| Formula | Space group | Method | Superconducting gap Δ neglecting 4f magnetic moments [meV] | Relative width of the SC gap distribution (4f moments ignored) [%] | London penetration depth λ<sub>L</sub> without 4f magnetic moments [nm] | SC coherence length (4f electrons treated as nonmagnetic) [nm] | Phonon-enhanced Sommerfeld coefficient [mJ/(K² mol of formula units)] | Total density of states at E<sub>F</sub> (spin up + spin down) [per eV per atom] |
|---|---|---|---|---|---|---|---|---|
| DyPtSi | No. 62 | r²SCAN | 0.17 | 53 | 58 | 440 | 4.4 | 0.41 |